{"formula": "cubic Ca2AuAs", "sg": "Fm-3m", "xc": "r2SCAN meta-GGA", "per-axis rms displacement of Ca atoms from equilibrium at 298 K [Å]": 0.110, "per-axis rms displacement of Au atoms from equilibrium at 298 K [Å]": 0.145, "per-axis rms displacement of As atoms from equilibrium at 298 K [Å]": 0.103}
{"formula": "tetragonal La3Nb2N6", "sg": "I4/mmm", "xc": "r2SCAN meta-GGA", "per-axis rms displacement of La atoms from equilibrium at 298 K [Å]": 0.074, "per-axis rms displacement of Nb atoms from equilibrium at 298 K [Å]": 0.057, "per-axis rms displacement of N atoms from equilibrium at 298 K [Å]": 0.097}
{"formula": "monoclinic Ba6Sc2Al4O15", "sg": "P2/c", "xc": "r2SCAN meta-GGA", "per-axis rms displacement of Ba atoms from equilibrium at 298 K [Å]": 0.083, "per-axis rms displacement of Sc atoms from equilibrium at 298 K [Å]": 0.078, "per-axis rms displacement of Al atoms from equilibrium at 298 K [Å]": 0.064, "per-axis rms displacement of O atoms from equilibrium at 298 K [Å]": 0.093}
{"formula": "CaPdF6", "sg": "P-31c", "xc": "r2SCAN meta-GGA", "per-axis rms displacement of Ca atoms from equilibrium at 298 K [Å]": 0.118, "per-axis rms displacement of Pd atoms from equilibrium at 298 K [Å]": 0.100, "per-axis rms displacement of F atoms from equilibrium at 298 K [Å]": 0.144}
{"formula": "orthorhombic NbCoGe", "sg": "Pnma", "xc": "r2SCAN meta-GGA", "per-axis rms displacement of Nb atoms from equilibrium at 298 K [Å]": 0.063, "per-axis rms displacement of Co atoms from equilibrium at 298 K [Å]": 0.064, "per-axis rms displacement of Ge atoms from equilibrium at 298 K [Å]": 0.063}
{"formula": "tetragonal LaRu2Al2B", "sg": "P4/mmm", "xc": "r2SCAN meta-GGA", "per-axis rms displacement of La atoms from equilibrium at 298 K [Å]": 0.075, "per-axis rms displacement of Ru atoms from equilibrium at 298 K [Å]": 0.059, "per-axis rms displacement of Al atoms from equilibrium at 298 K [Å]": 0.072, "per-axis rms displacement of B atoms from equilibrium at 298 K [Å]": 0.074}
{"formula": "MgCdTeSe", "sg": "Cc", "xc": "r2SCAN+rVV10", "per-axis rms displacement of Mg atoms from equilibrium at 298 K [Å]": 0.137, "per-axis rms displacement of Cd atoms from equilibrium at 298 K [Å]": 0.147, "per-axis rms displacement of Te atoms from equilibrium at 298 K [Å]": 0.128, "per-axis rms displacement of Se atoms from equilibrium at 298 K [Å]": 0.125}
{"formula": "ν-DyBO3", "sg": "P-1", "xc": "r2SCAN meta-GGA", "per-axis rms displacement of Dy atoms from equilibrium at 298 K [Å]": 0.065, "per-axis rms displacement of B atoms from equilibrium at 298 K [Å]": 0.072, "per-axis rms displacement of O atoms from equilibrium at 298 K [Å]": 0.086}
{"formula": "triclinic Mn4Al11", "xc": "r2SCAN meta-GGA", "per-axis rms displacement of Mn atoms from equilibrium at 298 K [Å]": 0.065, "per-axis rms displacement of Al atoms from equilibrium at 298 K [Å]": 0.084}
{"formula": "zinc-blende CdSe", "sg": "F-43m", "xc": "r2SCAN+rVV10", "per-axis rms displacement of Cd atoms from equilibrium at 298 K [Å]": 0.149, "per-axis rms displacement of Se atoms from equilibrium at 298 K [Å]": 0.131}
{"formula": "orthorhombic Ba(SCN)Cl·H2O", "sg": "Pnma", "xc": "r2SCAN+rVV10", "per-axis rms displacement of Ba atoms from equilibrium at 298 K [Å]": 0.118, "per-axis rms displacement of C atoms from equilibrium at 298 K [Å]": 0.129, "per-axis rms displacement of O atoms from equilibrium at 298 K [Å]": 0.186, "per-axis rms displacement of N atoms from equilibrium at 298 K [Å]": 0.152, "per-axis rms displacement of H atoms from equilibrium at 298 K [Å]": 0.231, "per-axis rms displacement of S atoms from equilibrium at 298 K [Å]": 0.146}
{"formula": "tetragonal NdZnAsO", "sg": "P4/nmm", "xc": "r2SCAN meta-GGA", "per-axis rms displacement of Nd atoms from equilibrium at 298 K [Å]": 0.077, "per-axis rms displacement of Zn atoms from equilibrium at 298 K [Å]": 0.107, "per-axis rms displacement of As atoms from equilibrium at 298 K [Å]": 0.091, "per-axis rms displacement of O atoms from equilibrium at 298 K [Å]": 0.082}
{"formula": "orthorhombic GaVO4", "sg": "Cmcm", "xc": "r2SCAN meta-GGA", "per-axis rms displacement of Ga atoms from equilibrium at 298 K [Å]": 0.068, "per-axis rms displacement of V atoms from equilibrium at 298 K [Å]": 0.062, "per-axis rms displacement of O atoms from equilibrium at 298 K [Å]": 0.080}
{"formula": "hexagonal PrCo(CN)6", "sg": "P6_3/mmc", "xc": "r2SCAN meta-GGA", "per-axis rms displacement of Pr atoms from equilibrium at 298 K [Å]": 0.091, "per-axis rms displacement of Co atoms from equilibrium at 298 K [Å]": 0.093, "per-axis rms displacement of C atoms from equilibrium at 298 K [Å]": 0.132, "per-axis rms displacement of N atoms from equilibrium at 298 K [Å]": 0.183}
{"formula": "AgCr4SnSe8", "sg": "F-43m", "xc": "r2SCAN meta-GGA", "per-axis rms displacement of Ag atoms from equilibrium at 298 K [Å]": 0.123, "per-axis rms displacement of Cr atoms from equilibrium at 298 K [Å]": 0.094, "per-axis rms displacement of Sn atoms from equilibrium at 298 K [Å]": 0.099, "per-axis rms displacement of Se atoms from equilibrium at 298 K [Å]": 0.098}
{"formula": "w-BN", "xc": "r2SCAN meta-GGA", "per-axis rms displacement of B atoms from equilibrium at 298 K [Å]": 0.048, "per-axis rms displacement of N atoms from equilibrium at 298 K [Å]": 0.044}